1. intermetallic HfIrSn (P-62c, No. 190): DFT-PBE net moment 0.0 μB per atom
2. KBa4B3N6 (R-3m, No. 166): DFT-r2SCAN net moment 0.0 μB per atom
3. HfIrGe (Pnma): DFT-r2SCAN net moment 0.0 μB per atom
4. YZnAl (Imma): DFT-r2SCAN net moment 0.0 μB per atom
5. TaOI2 (C2/m): r²SCAN+rVV10 net moment 0.0 μB per atom
6. intermetallic RuRh2Co2 (I4/mmm, No. 139): r²SCAN+rVV10 net moment 0.9 μB per atom
7. intermetallic Tc3Pd (P6_3/mmc, No. 194): DFT-r2SCAN net moment 0.0 μB per atom
8. CaPtF6 (R-3): r²SCAN+U net moment 0.0 μB per atom
9. potassium thallium tin telluride (KTlSnTe5) (I4/mcm, No. 140): r²SCAN+rVV10 net moment 0.0 μB per atom
10. copper nickel tin sulfide (Cu2NiSnS4) (C2, No. 5): DFT-r2SCAN net moment 0.0 μB per atom
11. intermetallic SrPtBi (Pnma, No. 62): r²SCAN+rVV10 net moment 0.0 μB per atom
12. tungsten cobalt boride (WCo3B2) (P6/mmm, No. 191): DFT-PBE net moment 0.0 μB per atom
13. rhombohedral Bi2Te3: r²SCAN+D4 net moment 0.0 μB per atom
14. barium aluminum fluoride (BaAl2F8) (I4/mmm, No. 139): DFT-r2SCAN net moment 0.0 μB per atom
15. calcium magnesium nitride (Ca2MgN) (P6_3/mmc, No. 194): DFT-r2SCAN net moment 0.0 μB per atom
16. Cu2GeS3 (Imm2, No. 44): DFT-HSE06 net moment 0.0 μB per atom